DFT results

At the r2SCAN with HSE06 band edges level, O-site C (CO) in bismuth orthoborate in P2_1/c (site 4e, (x, y, z) = (0.43, 0.61, 0.33), μ limit with the lowest defect E_form) (remark: further charges may be stable) shows an E_f(q = -2, EF = E_VBM) of 9.54 eV. According to r2SCAN+U+rVV10, FeSbO2Cl in P1 has a conduction-band effective mass of 4.70 m0. At the r2SCAN+rVV10 with HSE06 band edges level, Se vacancy in orthorhombic Sb2Se3 in Pnma (site 4c at 0.21 0.25 0.31) (remark: further charges may be stable) shows a (2+/0) charge transition level above the VBM of 0.90 eV and a (2+/0) charge transition level below the CBM of 0.50 eV. According to r2SCAN meta-GGA, the (112) face of γ-orthorhombic boron has a surface energy γ of 2.4 J/m^2. At the r2SCAN meta-GGA level, Ba2ScO3F in I4mm shows a Bader partial charge averaged over Ba sites of 1.56 e, a Bader partial charge averaged over Sc sites of 2.04 e, a Bader partial charge averaged over O sites of -1.43 e and a Bader partial charge averaged over F sites of -0.87 e. At the r2SCAN meta-GGA level, orthorhombic perovskite barium hafnium sulfide shows a bulk modulus B of 55 GPa. According to r2SCAN with HSE06 band edges, a H interstitial (H_i) in HfNb3O6 in R-3 (at the chemical potential limit most favorable to the defect) has an E_form (EF at midgap) of 0.51 eV. According to r2SCAN+rVV10, C8H8FNO in Cc has a ΔE(VB1–VB2) of 0.00 eV. At the r2SCAN shifted to the HSE06 gap level, scandium(III) sulfide in Pnma shows an index of refraction along a at a wavelength of 589 nm of 3.13, a refractive index along the b axis at 589 nm of 2.99 and a refractive index for 589 nm light polarised parallel to the c-axis of 2.98. According to optB88-vdW, WAl4 in Cm has a magnetization M of 0.0 μB per atom. According to r2SCAN+rVV10, Sr2Ga in I4/mmm has a nearest-neighbour Sr–Ga distance of 3.33 Å. At the r2SCAN+rVV10 level, YInTeSe in R3m shows a ΔE_hull of 79 meV atom⁻¹, a cohesive energy of 4.34 eV atom⁻¹, a crystal density of 5.48 g/cc and a spin-orbit-corrected formation energy per atom of -1.288 eV atom⁻¹.